Simulation summary

At the r2SCAN level, Y2MgAg4Al3 (P-4m2) shows a formation energy relative to the convex hull of 98 meV atom⁻¹, an E_coh of 3.52 eV atom⁻¹, a Fermi-level density of states of 0.61 per eV per atom, a bare Sommerfeld coefficient of 14.5 mJ/(mol K²) and a volumetric mass density of 5.81 g/cm³. At the r2SCAN level, ScMn2CP (Cmcm) shows a formation energy relative to the convex hull of 58 meV atom⁻¹, an E_coh of 4.96 eV atom⁻¹, a Fermi-level density of states of 0.25 per eV per atom, a bare Sommerfeld coefficient of 2.90 mJ/(mol K²) and a volumetric mass density of 5.20 g/cm³. According to r2SCAN+rVV10, Sr2N (P-3m1) has a formation energy relative to the convex hull of 0.0 meV atom⁻¹, an E_coh of 3.62 eV atom⁻¹, a Fermi-level density of states of 0.28 per eV per atom, a bare Sommerfeld coefficient of 1.98 mJ/(mol K²) and a volumetric mass density of 3.57 g/cm³. Experiment gives Sr2N (R-3m) a density of 3.547 g/cm³ (X-ray). At the r2SCAN level, Sc6C2NS3 (C2/m) shows a formation energy relative to the convex hull of 4 meV atom⁻¹, an E_coh of 6.19 eV atom⁻¹, a Fermi-level density of states of 0.18 per eV per atom, a bare Sommerfeld coefficient of 5.0 mJ/(mol K²) and a volumetric mass density of 3.76 g/cm³. According to r2SCAN, hexagonal La3TiP5 (P63/mcm) has a formation energy relative to the convex hull of 89 meV atom⁻¹, an E_coh of 5.15 eV atom⁻¹, a Fermi-level density of states of 0.24 per eV per atom, a bare Sommerfeld coefficient of 5.13 mJ/(mol K²) and a volumetric mass density of 5.31 g/cm³. According to r2SCAN, tetragonal Sc2Mg (I4/mmm) has a formation energy relative to the convex hull of 0.0 meV atom⁻¹, an E_coh of 3.29 eV atom⁻¹, a Fermi-level density of states of 0.54 per eV per atom, a bare Sommerfeld coefficient of 3.78 mJ/(mol K²) and a volumetric mass density of 2.62 g/cm³. At the r2SCAN level, tetragonal Hf2Pd9In (P4/mmm) shows a formation energy relative to the convex hull of 0.0 meV atom⁻¹, an E_coh of 5.12 eV atom⁻¹, a Fermi-level density of states of 0.20 per eV per atom, a bare Sommerfeld coefficient of 5.6 mJ/(mol K²), a volumetric mass density of 12.48 g/cm³ and a formation energy with SOC of -0.778 eV atom⁻¹. According to r2SCAN, monoclinic Pd4Pt3Au2 (C2/m) has a formation energy relative to the convex hull of 103 meV atom⁻¹, an E_coh of 4.44 eV atom⁻¹, a Fermi-level density of states of 1.23 per eV per atom, a bare Sommerfeld coefficient of 26.01 mJ/(mol K²), a volumetric mass density of 16.55 g/cm³ and a formation energy with SOC of 0.023 eV atom⁻¹. According to r2SCAN, Sc4NiC2 (Cmcm) has a formation energy relative to the convex hull of 108 meV atom⁻¹, an E_coh of 5.61 eV atom⁻¹, a Fermi-level density of states of 0.55 per eV per atom, a bare Sommerfeld coefficient of 9.10 mJ/(mol K²) and a volumetric mass density of 3.99 g/cm³. According to r2SCAN, tetragonal ZrNbPd (P4/nmm) has a formation energy relative to the convex hull of 36 meV atom⁻¹, an E_coh of 5.82 eV atom⁻¹, a Fermi-level density of states of 0.65 per eV per atom, a bare Sommerfeld coefficient of 4.59 mJ/(mol K²) and a volumetric mass density of 8.72 g/cm³. At the r2SCAN level, Fe3Pt3Cu2 (Immm) shows a formation energy relative to the convex hull of 51 meV atom⁻¹, an E_coh of 5.06 eV atom⁻¹, a Fermi-level density of states of 0.43 per eV per atom, a bare Sommerfeld coefficient of 8.16 mJ/(mol K²), a volumetric mass density of 13.68 g/cm³ and a formation energy with SOC of -0.198 eV atom⁻¹. According to r2SCAN, hexagonal CaZnSi (P63/mmc) has a formation energy relative to the convex hull of 23 meV atom⁻¹, an E_coh of 3.25 eV atom⁻¹, a Fermi-level density of states of 0.26 per eV per atom, a bare Sommerfeld coefficient of 1.86 mJ/(mol K²) and a volumetric mass density of 3.47 g/cm³. At the r2SCAN level, MgWPt6 (Fm-3m) shows a formation energy relative to the convex hull of 12 meV atom⁻¹, an E_coh of 5.94 eV atom⁻¹, a Fermi-level density of states of 0.67 per eV per atom, a bare Sommerfeld coefficient of 12.64 mJ/(mol K²), a volumetric mass density of 18.9 g/cm³ and a formation energy with SOC of -0.450 eV atom⁻¹. According to r2SCAN, monoclinic Ti4Pd3Au2 (C2/m) has a formation energy relative to the convex hull of 49 meV atom⁻¹, an E_coh of 4.73 eV atom⁻¹, a Fermi-level density of states of 0.64 per eV per atom, a bare Sommerfeld coefficient of 13.59 mJ/(mol K²), a volumetric mass density of 10.48 g/cm³ and a formation energy with SOC of -0.544 eV atom⁻¹. According to r2SCAN, tetragonal Ti5MoPt2 (I4/mmm) has a formation energy relative to the convex hull of 98 meV atom⁻¹, an E_coh of 5.65 eV atom⁻¹, a Fermi-level density of states of 0.60 per eV per atom, a bare Sommerfeld coefficient of 11.28 mJ/(mol K²), a volumetric mass density of 9.48 g/cm³ and a formation energy with SOC of -0.594 eV atom⁻¹. At the r2SCAN+rVV10 level, Na2CeSnI8 (P2/m) shows a formation energy relative to the convex hull of 73 meV atom⁻¹, an E_coh of 2.93 eV atom⁻¹, a Fermi-level density of states of 0.72 per eV per atom, a bare Sommerfeld coefficient of 20.3 mJ/(mol K²), a volumetric mass density of 4.52 g/cm³ and a formation energy with SOC of -1.111 eV atom⁻¹. According to r2SCAN, orthorhombic ordered In0.4Ga0.6 (Fdd2) has a formation energy relative to the convex hull of 74 meV atom⁻¹, an E_coh of 2.59 eV atom⁻¹, a Fermi-level density of states of 0.38 per eV per atom, a bare Sommerfeld coefficient of 0.89 mJ/(mol K²) and a volumetric mass density of 6.69 g/cm³. At the r2SCAN level, Ce2WC2 (P42/mnm) shows a formation energy relative to the convex hull of 0.0 meV atom⁻¹, an E_coh of 6.57 eV atom⁻¹, a Fermi-level density of states of 1.00 per eV per atom, a bare Sommerfeld coefficient of 11.75 mJ/(mol K²), a volumetric mass density of 9.65 g/cm³ and a formation energy with SOC of -0.342 eV atom⁻¹. At the r2SCAN level, Sr2Ir2Al3 (C2/m) shows a formation energy relative to the convex hull of 21 meV atom⁻¹, an E_coh of 4.78 eV atom⁻¹, a Fermi-level density of states of 0.51 per eV per atom, a bare Sommerfeld coefficient of 8.40 mJ/(mol K²), a volumetric mass density of 6.97 g/cm³ and a formation energy with SOC of -0.676 eV atom⁻¹. At the r2SCAN level, orthorhombic EuCu4Ga (Cmmm) shows a formation energy relative to the convex hull of 0.0 meV atom⁻¹, an E_coh of 3.65 eV atom⁻¹, a Fermi-level density of states of 0.59 per eV per atom, a bare Sommerfeld coefficient of 8.28 mJ/(mol K²) and a volumetric mass density of 8.40 g/cm³. At the r2SCAN level, orthorhombic Ta5NbW6 (Immm) shows a formation energy relative to the convex hull of 15 meV atom⁻¹, an E_coh of 7.92 eV atom⁻¹, a Fermi-level density of states of 0.75 per eV per atom, a bare Sommerfeld coefficient of 21.2 mJ/(mol K²), a volumetric mass density of 17.32 g/cm³ and a formation energy with SOC of -0.084 eV atom⁻¹. According to r2SCAN, MgFeP (Pnma) has a formation energy relative to the convex hull of 103 meV atom⁻¹, an E_coh of 3.73 eV atom⁻¹, a Fermi-level density of states of 0.35 per eV per atom, a bare Sommerfeld coefficient of 2.46 mJ/(mol K²) and a volumetric mass density of 4.31 g/cm³. At the r2SCAN level, monoclinic Sc2PdGa2 (C2/m) shows a formation energy relative to the convex hull of 21 meV atom⁻¹, an E_coh of 4.35 eV atom⁻¹, a Fermi-level density of states of 0.53 per eV per atom, a bare Sommerfeld coefficient of 6.20 mJ/(mol K²) and a volumetric mass density of 6.00 g/cm³. According to r2SCAN, tetragonal La2Ni4PdGa3 (P-4m2) has a formation energy relative to the convex hull of 69 meV atom⁻¹, an E_coh of 4.43 eV atom⁻¹, a Fermi-level density of states of 0.67 per eV per atom, a bare Sommerfeld coefficient of 15.9 mJ/(mol K²) and a volumetric mass density of 7.95 g/cm³.